Simulation summary

We ran LDA on trigonal W2SnS6 [P3m1] and found that its volume of the unit cell (Z = 1) is 164.4 Å³.
We ran SevenNet-0 (machine-learned potential) on Ba2AlSi [Amm2] and found that its volume of the unit cell (Z = 2) is 278.1 Å³.